orthorhombic boron monosulfide (BS) in Fmm2, No. 42, at the lattice parameters of BSe | r2SCAN+D3(BJ) | min. optical phonon freq. at Γ (imag. as negative): 189.7 cm-1
monoclinic BiMg2Li3O6 in C2/m, No. 12 | HSE | min. optical phonon freq. at Γ (imag. as negative): 130.7 cm-1
Mg5STe4 in R3m | GGA-PBEsol | min. optical phonon freq. at Γ (imag. as negative): 25.23 cm-1
rhombohedral DyNaS2 in R-3m, No. 166, biaxially strained by +1% in the (11-20) plane | GGA-PBEsol | min. optical phonon freq. at Γ (imag. as negative): 113.8 cm-1
cubic PdLiP in F-43m, No. 216 | MACE-MPA-0 (machine-learned potential) | min. optical phonon freq. at Γ (imag. as negative): 183.5 cm-1
CdMn2NAs in Cmcm | GGA-PBEsol | min. optical phonon freq. at Γ (imag. as negative): 39.83 cm-1
trigonal ordered Ge0.25Si0.75 in P3m1, No. 156 | GGA-PBEsol | min. optical phonon freq. at Γ (imag. as negative): 82.16 cm-1 | κl,avg (300 K): 63.44 W m⁻¹ K⁻¹ | phonon thermal conductivity perpendicular to the c-axis at 300 K: 71.34 W m⁻¹ K⁻¹ | direction-averaged lattice contribution to the thermal conductivity at 300 K with every element isotopically pure: 71.16 W m⁻¹ K⁻¹ [observed: Ge0.25Si0.75 (alloy, amorphous): thermal conductivity 0.76 W/(m K) (298 K, sputtered film, out-of-plane), thermal conductivity 0.76 W/(m K) (film, differential 3-omega)]
hexagonal perovskite Ta4Ba5O15, uniaxial [1-100] strain of +0.8% | HSE | min. optical phonon freq. at Γ (imag. as negative): 57.72 cm-1
cubic CaSrCs2Br6 in Fm-3m, No. 225 | r²SCAN | min. optical phonon freq. at Γ (imag. as negative): -26.75 cm-1
orthorhombic B5N4Sb in Imm2, No. 44 | PET-OMat-S (machine-learned potential) | min. optical phonon freq. at Γ (imag. as negative): -548.9 cm-1
hexagonal CuLaSi in P6_3/mmc, No. 194, uniaxial [11-20] strain of -1.5% | r²SCAN | min. optical phonon freq. at Γ (imag. as negative): 80.65 cm-1
cubic PtZr3 in Pm-3n, No. 223 | GGA-PBEsol | min. optical phonon freq. at Γ (imag. as negative): 94.92 cm-1 | electron-phonon coupling constant λ: 1.054 | conduction-electron mean free path at 300 K: 1.650 nm
hexagonal CuMgBa in P-6m2, No. 187 | BLYP | min. optical phonon freq. at Γ (imag. as negative): 74.08 cm-1
rhombohedral Al2SrP2 in R-3m, No. 166 | PBEsol+D3(BJ) | min. optical phonon freq. at Γ (imag. as negative): 116.9 cm-1
cubic KRbS in F-43m, No. 216 | PET-OMat-S (machine-learned potential) | min. optical phonon freq. at Γ (imag. as negative): 99.50 cm-1 | κl,avg (300 K): 1.592 W m⁻¹ K⁻¹ | direction-averaged lattice contribution to the thermal conductivity at 300 K with every element isotopically pure: 1.595 W m⁻¹ K⁻¹
SOCl2 in P21/m | rVV10 | min. optical phonon freq. at Γ (imag. as negative): 42.58 cm-1
ScInCO in R-3m | SevenNet-0 (machine-learned potential) | min. optical phonon freq. at Γ (imag. as negative): 46.35 cm-1
rhombohedral NiPd2Ge4 in R-3m, No. 166 | SevenNet-l3i5 (machine-learned potential) | min. optical phonon freq. at Γ (imag. as negative): 49.78 cm-1
Hf3Sn in Pm-3m, on the lattice of Ti3Sn | r²SCAN | min. optical phonon freq. at Γ (imag. as negative): 157.9 cm-1
orthorhombic AuPtAg10 in Fmmm, No. 69, under biaxial strain of +3% in the (100) plane, other dimensions fixed | GGA-PBEsol | min. optical phonon freq. at Γ (imag. as negative): 40.27 cm-1
MgGa2Se4 in P-42m | r²SCAN | min. optical phonon freq. at Γ (imag. as negative): 81.47 cm-1
rhombohedral BSeF in R3m, No. 160 | PET-MAD-S 1.6+D3(BJ) (machine-learned potential) | min. optical phonon freq. at Γ (imag. as negative): 209.6 cm-1 | κl,avg (300 K): 18.78 W m⁻¹ K⁻¹ | phonon thermal conductivity perpendicular to the c-axis at 300 K: 27.31 W m⁻¹ K⁻¹ | κL,c(300 K): 1.729 W m⁻¹ K⁻¹ | direction-averaged lattice contribution to the thermal conductivity at 300 K with every element isotopically pure: 19.57 W m⁻¹ K⁻¹
tetragonal Nb2TiN in P4/nmm, No. 129, at the lattice parameters of HfNb2N | PET-OMat-S (machine-learned potential) | min. optical phonon freq. at Γ (imag. as negative): 78.29 cm-1
NbAgAu in P63/mmc | GGA-PBEsol | min. optical phonon freq. at Γ (imag. as negative): 58.32 cm-1